Computed values

At the GGA-PBE level, tetragonal KNb2O6Sc (I-42m) shows a unit cell volume (20 atoms) of 249.6 Å³ and a volume per atom of 12.48 Å³. According to PET-OMat-S (machine-learned potential), Ba2FeTaO6 (P4/mmm) (remark: not the ground state) has a volume of the unit cell of 138.8 Å³ and a number of atoms in the cell of 10. At the GGA-PBEsol level, Ge4STe3 (R-3m) shows a conventional cell volume (hexagonal axes) of 573.9 Å³ and a number of formula units Z of 3. According to TM, tetragonal Au3Cu (I4/mmm) has a unit cell volume of 126.1 Å³ and a number of atoms in the cell of 8. At the r²SCAN level, triclinic O32ReSe7Te8 (P1) shows a volume of the unit cell of 758.4 Å³ and a number of formula units Z of 1. At the optB86b-vdW level, hexagonal HgP2 (P6_3/mmc) shows a unit cell volume (Z = 2) of 136.0 Å³. At the GGA-PBE level, trigonal GeMgO3Zn (P3m1) shows a volume of the conventional unit cell (Z = 1) of 81.68 Å³ and a volume per atom of 13.61 Å³. At the GGA-PBEsol level, orthorhombic CuNiRu (Imm2) shows a volume of the conventional unit cell (6 atoms) of 70.54 Å³. According to mBEEF, hexagonal chromium diarsenide (P6_3/mmc) has a conventional cell volume (6 atoms) of 100.1 Å³. According to GGA-PBEsol, monoclinic BaPdSSe (P2_1/m) has a unit cell volume (Z = 2) of 207.6 Å³. At the HSE level, Zn8Se7S (C2) shows a cell volume (32 atoms) of 727.4 Å³ and a volume per atom of 22.73 Å³. At the GGA-PBEsol level, trigonal STeZn2 (P3m1) shows a cell volume (8 atoms) of 187.7 Å³ and a volume per atom of 23.46 Å³.